Computed values

r2SCAN+rVV10 gives Be3HgSe3Te in P3m1 a volume of the conventional unit cell (8 atoms) of 169.6 Å³.
PET-OMat-S (machine-learned potential) predicts that AlCo2Nd2 in Immm (remark: doubtful: it relaxed to a cell whose proportions differ from the given one's by over 8%) has a unit cell volume (10 atoms) of 199.7 Å³.
r2SCAN+rVV10 predicts that C12H20ClN5 in P-1 has a cell volume of 644.5 Å³ and a number of formula units Z of 2.
PET-OMAD-S (machine-learned potential) gives Ir2Sc12Te3Se in P-6 a cell volume V (18 atoms) of 375.8 Å³.
PBE predicts that Pb2SrBa in Pm has a cell volume V of 160.0 Å³ and a number of formula units Z of 1.
PET-OMAD-S (machine-learned potential) predicts that SiGe7 in I-42m has a unit cell volume (16 atoms) of 358.0 Å³.
r2SCAN+rVV10 gives ScCa2CAs in Pnma a conventional cell volume of 422.4 Å³ and a number of atoms in the cell of 20.
r2SCAN gives Ni3Ga2Ge in P6/mmm a conventional cell volume of 83.28 Å³ and a number of formula units Z of 1.
r2SCAN+rVV10 predicts that KReN2 in Cmce has a unit cell volume of 581.8 Å³ and a number of atoms in the cell of 32.
PBEsol predicts that ScIrZn2 in Fm-3m has a unit cell volume of 235.8 Å³, a number of formula units Z of 4 and a volume per atom of 14.74 Å³.
r2SCAN gives Sn3La5Ca in Pnma a volume of the unit cell (36 atoms) of 1253 Å³.
PBE predicts that Mn2SeTe in P-6m2 has a volume of the conventional unit cell (4 atoms) of 85.22 Å³.
r2SCAN gives SrLa3In2 in Pmm2 a conventional cell volume (12 atoms) of 407.4 Å³.
r2SCAN+rVV10 predicts that WLa2BaO7 in P21/c has a cell volume of 637.1 Å³ and a number of atoms in the cell of 44.
r2SCAN predicts that GeSi7 in I-42m has a unit-cell volume of 326.4 Å³, a number of formula units Z of 2 and a volume per atom of 20.40 Å³.
r2SCAN gives TaV4 in I4/m a cell volume (Z = 2) of 142.9 Å³.